DFT results

MACE-MPA-0 (machine-learned potential) gives La2C2N4O [C2/c] a unit-cell volume of 512.0 Å³ and a number of atoms in the cell of 36.
r²SCAN predicts that antifluorite K2Se [Fm-3m] has a volume of the unit cell of 453.4 Å³, a number of atoms in the cell of 12 and a volume per atom of 37.78 Å³.
r²SCAN+rVV10 gives C9H12N2O3 [P-1] a unit-cell volume of 461.2 Å³ and a number of formula units Z of 2.
r²SCAN predicts that TiWTa4Al18 [Cmmm] has a cell volume of 742.7 Å³ and a number of formula units Z of 2.
r²SCAN+D3(BJ) predicts that BeZnSeTe [Pmm2] has a conventional cell volume of 88.57 Å³, a number of atoms in the cell of 4 and a volume per atom of 22.14 Å³.
r²SCAN predicts that the silver vanadium oxide Ag5V2O8 [P1] has a cell volume V of 224.8 Å³ and a number of formula units Z of 1.
r²SCAN gives Ge2Si [Imm2] a unit cell volume (Z = 4) of 261.6 Å³ and a volume per atom of 21.80 Å³.
LDA gives B20 CoSi [P213] a unit cell volume of 83.02 Å³ and a number of formula units Z of 4.
HISS gives intermetallic OsIn3 [P42/mnm] a volume of the conventional unit cell of 356.3 Å³ and a number of atoms in the cell of 16.
MACE-MPA-0 (machine-learned potential) gives the magnesium zinc oxide Mg2Zn3O5 [Cm] a volume of the unit cell of 246.1 Å³ and a number of formula units Z of 2.
r²SCAN+rVV10 predicts that CuNbI2Cl6 [Cm] has a volume of the conventional unit cell of 559.4 Å³ and a number of atoms in the cell of 20.
r²SCAN predicts that Ca3Ni4Si4 [Immm] has a volume of the unit cell of 376.0 Å³ and a number of atoms in the cell of 22.
AM05 predicts that CsRbLi2Hg2S4 [Cmm2] has a cell volume V (20 atoms) of 514.3 Å³ and a volume per atom of 25.71 Å³.
PBEsol gives MnCu4ZnAlGa [P4/mmm] a cell volume (8 atoms) of 100.1 Å³.
r²SCAN predicts that intermetallic Sc4NiCd3 [P4/mmm] has a cell volume of 161.4 Å³ and a number of formula units Z of 1.
r²SCAN+rVV10 predicts that the molybdenum nickel arsenide MoNi3As3 [C2/m] has a unit cell volume (Z = 20) of 1946 Å³ and a volume per atom of 13.90 Å³.
r²SCAN predicts that BaP2O5F2 [C2] has a unit-cell volume of 348.2 Å³ and a number of atoms in the cell of 20.
r²SCAN gives the potassium mercury tin oxide K2HgSnO4 [C2] a unit cell volume (Z = 2) of 282.7 Å³.
PET-OMAD-S (machine-learned potential) predicts that kyanite (Al2SiO5) [P-1] has a volume of the conventional unit cell of 296.0 Å³ and a number of atoms in the cell of 32.
r²SCAN gives Hf3Ti2PbB8 [P-6m2] a unit cell volume of 154.7 Å³, a number of formula units Z of 1 and a volume per atom of 11.05 Å³.
r²SCAN gives intermetallic TiRhAl2 [P-6m2] a unit cell volume (Z = 1) of 60.91 Å³.
PBEsol predicts that Sb2Te3 [Fdd2] has a cell volume of 1281 Å³ and a number of atoms in the cell of 40.
r²SCAN predicts that MgZnO2 [C2/m] has a volume of the unit cell (8 atoms) of 76.04 Å³ and a volume per atom of 9.505 Å³.
TM gives the strontium nickel oxide SrNi2O6 [P-31m] a unit cell volume (9 atoms) of 110.6 Å³.
r²SCAN predicts that PbGeSi3 [Imm2] has a unit cell volume of 479.0 Å³, a number of atoms in the cell of 20 and a volume per atom of 23.95 Å³.
HSE12s gives Ag2Au6Sn [Imm2] a cell volume of 327.1 Å³ and a number of atoms in the cell of 18.
GFN1-xTB (tight binding) gives ZB GaAs a conventional cell volume (Z = 4) of 192.5 Å³.
HSE06 gives Sc5SiSe2S2 [C2/m] a unit cell volume of 383.6 Å³ and a number of formula units Z of 2.
PBE gives the lithium copper chloride Li6CuCl8 [Fm-3m] a volume of the conventional unit cell (60 atoms) of 1084 Å³.
r²SCAN predicts that the yttrium hafnium nitride Y2HfN3 [Fddd] has a conventional cell volume (Z = 16) of 1286 Å³.
r²SCAN predicts that Na2Zn9Al8 [R-3m] has a cell volume V (hexagonal axes) of 943.9 Å³ and a number of formula units Z of 3.
PBEsol predicts that the barium gold phosphide BaAuP [P63/mmc] has a volume of the conventional unit cell (6 atoms) of 148.6 Å³ and a volume per atom of 24.76 Å³.